Simulation summary

## BaGa2SiS6 (P1), (1 1 0) surface plane
r2SCAN results
surface formation energy: 0.46 J m⁻²